{"formula": "Ba2Zn4Bi3P", "sg": "C222", "case": "-1.5% equibiaxial strain in (001)", "xc": "HSE06", "remark": "doubtful", "density of states within about 0.2 eV of the Fermi level [states/eV per atom]": 0.213, "energy relative to the unstrained cell [meV/atom]": 4.170}
{"formula": "VTiCN", "sg": "R-3m", "xc": "r²SCAN", "density of states within about 0.2 eV of the Fermi level [states/eV per atom]": 0.445}